Q: What does r2SCAN give for tetragonal Sn4InRh3Ba2 [P-4m2]?
A: The mean Bader charge (Ba) is 1.25 e, the mean Bader charge (Rh) is -0.93 e, the mean Bader charge (In) is 0.06 e and the mean Bader charge (Sn) is 0.06 e.

Task: estimate the r2SCAN result for orthorhombic Au3Rh2Ca8 [Cmmm].
Answer: mean Bader charge (Ca) 1.27 e, mean Bader charge (Rh) -2.50 e and mean Bader charge (Au) -1.72 e

Q: What does r2SCAN give for Cs2RbTlF6 [Fm-3m]?
A: The mean Bader charge (Cs) is 0.93 e, the mean Bader charge (Rb) is 0.90 e, the mean Bader charge (Tl) is 1.90 e and the mean Bader charge (F) is -0.78 e.

Task: estimate the r2SCAN result for monoclinic GaSO4F [C2/c].
Answer: mean Bader charge (Ga) 2.20 e, mean Bader charge (S) 4.15 e, mean Bader charge (O) -1.40 e and mean Bader charge (F) -0.75 e

Q: What does r2SCAN give for monoclinic PdNi3Ti2ZrAs4 [Pm]?
A: The mean Bader charge (Zr) is 1.64 e, the mean Bader charge (Ti) is 1.45 e, the mean Bader charge (Ni) is -0.17 e, the mean Bader charge (Pd) is -0.53 e and the mean Bader charge (As) is -0.88 e.

Task: estimate the r2SCAN result for orthorhombic Ba6Si5N2 [Pmmn].
Answer: mean Bader charge (Ba) 1.23 e, mean Bader charge (Si) -0.64 e and mean Bader charge (N) -2.09 e

Task: estimate the r2SCAN result for monoclinic AlAu3 [C2/m].
Answer: mean Bader charge (Au) -0.65 e and mean Bader charge (Al) 1.96 e

Q: What does r2SCAN give for tetragonal MnCu2TlS4 [I-42m]?
A: The mean Bader charge (Tl) is 0.90 e, the mean Bader charge (Cu) is 0.60 e, the mean Bader charge (Mn) is 1.22 e and the mean Bader charge (S) is -0.83 e.